Calculated properties

Task: estimate the r²SCAN result for Mn$_{2}$GaV$_{2}$Se$_{8}$ [Imm2] (remark: metallic, and in good metals electrons carry most of the heat).
Answer: B/G 1.90, v$_{l}$ 4.04 km s⁻¹, shear wave velocity 2.25 km s⁻¹, average acoustic velocity 2.50 km s⁻¹, Debye temperature T$_{D}$ 266 K and κ$_{min}$ 0.60 W/mK

Q: What does r2SCAN+D3(BJ)-ATM give for Sr$_{2}$GaNbO$_{6}$ [Fm$\bar{3}$m]?
A: The E$_{form}$ is -3.0 eV per atom.